Calculated properties

cubic NbCr3C4 (Pm-3m) / HISS / unit cell volume: 77.86 Å³ / number of formula units Z: 1
tetragonal lithium calcium silicate (Li2CaSiO4) (I-42m) / r2SCAN+rVV10 / unit cell volume (Z = 2): 161.6 Å³